CoCdCr4O8 (F-43m)
functional: DFT-r2SCAN
remark: not the ground state
total magnetic moment per formula unit: 15.00 μB